Crystal & Space group & Theory & Result \\
\hline
TaNbAsP & Imm2 & PET-OMat-S (machine-learned potential) & unit cell volume 134.9 Å³; number of formula units Z 2 \\
niobium pentoxide (Nb$_{2}$O$_{5}$) & I4/mmm & SevenNet-l3i5+D3(BJ) (machine-learned potential) & unit-cell volume (Z = 2) 273.0 Å³; volume per atom 19.50 Å³ \\
Sn$_{2}$InN & P6$_{3}$/mmc & PET-OMAD-S (machine-learned potential) & conventional cell volume (8 atoms) 162.1 Å³ \\
InTi$_{2}$C MAX phase & - & PET-OMAD-S (machine-learned potential) & volume of the unit cell 117.3 Å³; number of formula units Z 2; volume per atom 14.66 Å³ \\
layered perovskite strontium orthotitanate & - & PBE+D3 & unit cell volume (Z = 2) 190.0 Å³ \\
GeBi$_{2}$Se$_{2}$Te$_{2}$ & Imm2 & r2SCAN meta-GGA & cell volume V (Z = 2) 445.9 Å³; volume per atom 31.85 Å³ \\
HfI$_{2}$Cl & Amm2 & HSE06 hybrid DFT & unit cell volume 707.7 Å³; number of formula units Z 4; volume per atom 44.23 Å³ \\
L12 Pt$_{3}$Ti & Pm$\bar{3}$m & r2SCAN meta-GGA & cell volume 60.28 Å³; number of formula units Z 1 \\
LiNi$_{4}$Sc & F$\bar{4}$3m & OFR2 & volume of the unit cell (24 atoms) 298.5 Å³ \\
Ca4PtAg & C2/c & r2SCAN meta-GGA & volume of the conventional unit cell 720.1 Å³; number of formula units Z 4 \\
FePdSrAs$_{2}$ & F222 & DFT (PBEsol) & volume of the unit cell 384.4 Å³; number of formula units Z 4; volume per atom 19.22 Å³ \\
Co$_{3}$WTi$_{4}$ & P4/mmm & DFT (PBEsol) & cell volume 107.2 Å³; number of formula units Z 1 \\
Al$_{2}$MnSi & P6$_{3}$/mmc & r2SCAN meta-GGA & cell volume 109.2 Å³; number of atoms in the cell 8; volume per atom 13.65 Å³ \\
InGa5Sb3As3 & Pmm2 & DFT (PBEsol) & conventional cell volume 316.9 Å³; number of atoms in the cell 12 \\
Au$_{2}$Ba & P6/mmm & MS-B86bl & volume of the conventional unit cell 86.04 Å³; number of formula units Z 1; volume per atom 28.68 Å³ \\
AlAgY & P$\bar{6}$m2 & N12 & unit-cell volume (Z = 2) 126.8 Å³; volume per atom 21.13 Å³ \\